{"compound": "Ga2SiSe", "space_group": "I-42d", "system": "silicon vacancy", "method": "r2SCAN with HSE06 band edges", "remark": "further charges may be stable", "PL band width W(300 K) for electron capture by the -1 state [eV]": 0.26}
{"compound": "Rb2SrThS4", "space_group": "P2/m", "system": "yttrium on the thorium site", "method": "r2SCAN+rVV10 with HSE06 band edges", "PL band width W(300 K) for electron capture by the 0 state [eV]": 0.44}
{"compound": "GaAl7O12", "space_group": "R-3", "system": "dysprosium on the gallium site", "method": "r2SCAN with HSE06 band edges", "PL band width W(300 K) for electron capture by the +1 state [eV]": 0.89}
{"compound": "YAlF6", "space_group": "Fm-3m", "system": "oxygen on the fluorine site", "method": "r2SCAN with HSE06 band edges", "PL band width W(300 K) for electron capture by the 0 state [eV]": 0.87}
{"compound": "SrSi6N8", "space_group": "Imm2", "system": "phosphorus on the nitrogen site, site 4c at 0.21 0 0.56", "method": "r2SCAN with HSE06 band edges", "PL band width W(300 K) for electron capture by the +1 state [eV]": 0.58}
{"compound": "Ba2LaTaO6", "space_group": "C2/m", "system": "Cr on Ta's site", "method": "r2SCAN with HSE06 band edges", "spectral width of the emission at T = 300 K (h⁺ capture, initial q = -2) [eV]": 0.62}
{"compound": "InPS4", "space_group": "I-4", "system": "sulfur vacancy", "method": "r2SCAN with HSE06 band edges", "remark": "further charges may be stable", "spectral width of the emission at T = 300 K (h⁺ capture, initial q = -1) [eV]": 0.47}
{"compound": "Sr2ZnS3", "space_group": "Pnma", "system": "zinc vacancy", "method": "r2SCAN with HSE06 band edges", "PL band width W(300 K) for electron capture by the -1 state [eV]": 0.43}
{"compound": "Mg6SnO8", "space_group": "Fm-3m", "system": "magnesium vacancy", "method": "r2SCAN with HSE06 band edges", "remark": "The perfect crystal gains by a distortion that a defect or a carrier set off in another calculation, so it is probably unstable at 0 K, and these numbers are for the undistorted form", "PL band width W(300 K) for electron capture by the -1 state [eV]": 0.72}
{"compound": "BaPdTeO6", "space_group": "P312", "system": "lanthanum on the barium site", "method": "r2SCAN with HSE06 band edges", "remark": "further charges may be stable", "spectral width of the emission at T = 300 K (h⁺ capture, initial q = 0) [eV]": 0.56}
{"compound": "M-yttrium orthotantalate", "system": "zirconium on the yttrium site", "method": "r2SCAN with HSE06 band edges", "spectral width of the emission at T = 300 K (h⁺ capture, initial q = 0) [eV]": 0.60}
{"compound": "K3(SeO4)F", "space_group": "I4/mcm", "system": "antisite fluorine on the oxygen sublattice", "method": "r2SCAN with HSE06 band edges", "spectral width of the emission at T = 300 K (h⁺ capture, initial q = -1) [eV]": 0.70}
{"compound": "2H-MoS2", "space_group": "P63/mmc", "system": "Cl on S's site", "method": "r2SCAN+rVV10 with HSE06 band edges", "spectral width of the emission at T = 300 K (h⁺ capture, initial q = 0) [eV]": 0.24}
{"compound": "Ba3MgNb2O9 (barium magnesium niobium oxide)", "space_group": "P-3m1", "system": "fluorine on the oxygen site, site 6i at 0.17 0.83 0.67", "method": "r2SCAN with HSE06 band edges", "remark": "further charges may be stable", "spectral width of the emission at T = 300 K (h⁺ capture, initial q = 0) [eV]": 0.65}
{"compound": "LaB3O6 (lanthanum metaborate)", "space_group": "C2/c", "system": "lanthanum self-interstitial", "method": "r2SCAN with HSE06 band edges", "spectral width of the emission at T = 300 K (h⁺ capture, initial q = +2) [eV]": 0.65}
{"compound": "4H-carborundum", "system": "beryllium on the carbon site, site 2a at 0 0 0.19", "method": "DD-RSH-CAM", "remark": "further charges may be stable", "spectral width of the emission at T = 300 K (h⁺ capture, initial q = -1) [eV]": 0.45}
{"compound": "Ca2NF (calcium nitride fluoride)", "space_group": "Fd-3m", "system": "carbon on the nitrogen site", "method": "r2SCAN with HSE06 band edges", "remark": "further charges may be stable", "spectral width of the emission at T = 300 K (h⁺ capture, initial q = -1) [eV]": 0.53}
{"compound": "SrGa2O4 (strontium gallate)", "space_group": "P21", "system": "magnesium on the gallium site, site 2a at 0.29 0.33 0.81", "method": "r2SCAN with HSE06 band edges", "PL band width W(300 K) for electron capture by the 0 state [eV]": 0.68}
{"compound": "Cs3Al2Sb3", "space_group": "P21/m", "system": "chromium on the aluminum site", "method": "r2SCAN+rVV10 with HSE06 band edges", "remark": "further charges may be stable", "spectral width of the emission at T = 300 K (h⁺ capture, initial q = -1) [eV]": 0.25}
{"compound": "InAlSb2", "space_group": "P-4m2", "system": "Sb on Al's site", "method": "r2SCAN+rVV10 with HSE06 band edges", "PL band width W(300 K) for electron capture by the +1 state [eV]": 0.17}
{"compound": "Bi4Ge3O12 (bismuth orthogermanate)", "space_group": "I-43d", "system": "antisite germanium on the bismuth sublattice", "method": "r2SCAN with HSE06 band edges", "PL band width W(300 K) for electron capture by the 0 state [eV]": 0.69}
{"compound": "YPSe3S", "space_group": "P-1", "system": "nitrogen on the selenium site, site 2i at 0.12 0.53 0.77", "method": "r2SCAN+rVV10 with HSE06 band edges", "PL band width W(300 K) for electron capture by the 0 state [eV]": 0.40}
{"compound": "SrMg3SiN4", "space_group": "I41/a", "system": "europium on the strontium site", "method": "r2SCAN with HSE06 band edges", "PL band width W(300 K) for electron capture by the +1 state [eV]": 0.45}
{"compound": "BaLa2O4", "space_group": "Fd-3m", "system": "antisite barium on the lanthanum sublattice", "method": "r2SCAN with HSE06 band edges", "remark": "further charges may be stable", "PL band width W(300 K) for electron capture by the 0 state [eV]": 0.55}
{"compound": "FeSbSe", "space_group": "P21/c", "system": "Cl on Se's site", "method": "r2SCAN with HSE06 band edges", "spectral width of the emission at T = 300 K (h⁺ capture, initial q = 0) [eV]": 0.22}
{"compound": "Sr2TaN3", "space_group": "C2/c", "system": "tungsten on the tantalum site", "method": "r2SCAN with HSE06 band edges", "spectral width of the emission at T = 300 K (h⁺ capture, initial q = 0) [eV]": 0.52}
{"compound": "BaCaZnP2", "space_group": "Cmc21", "system": "Fe on Zn's site", "method": "r2SCAN+rVV10 with HSE06 band edges", "PL band width W(300 K) for electron capture by the +1 state [eV]": 0.27}
{"compound": "Bi3(TeO6)(BO3)", "space_group": "P63", "system": "silicon on the boron site", "method": "r2SCAN with HSE06 band edges", "spectral width of the emission at T = 300 K (h⁺ capture, initial q = -1) [eV]": 0.77}
{"compound": "YCuTe2", "space_group": "P3m1", "system": "Zr on Y's site", "method": "r2SCAN+rVV10 with HSE06 band edges", "spectral width of the emission at T = 300 K (h⁺ capture, initial q = 0) [eV]": 0.20}
{"compound": "beta-calcium tetraborate", "system": "calcium vacancy", "method": "r2SCAN with HSE06 band edges", "PL band width W(300 K) for electron capture by the -1 state [eV]": 1.01}
{"compound": "rocksalt strontium monosulfide", "system": "phosphorus on the sulfur site", "method": "r2SCAN+rVV10 with HSE06 band edges", "PL band width W(300 K) for electron capture by the 0 state [eV]": 0.39}
{"compound": "ecandrewsite (zinc metatitanate)", "system": "niobium on the titanium site", "method": "HSE06", "spectral width of the emission at T = 300 K (h⁺ capture, initial q = 0) [eV]": 0.70}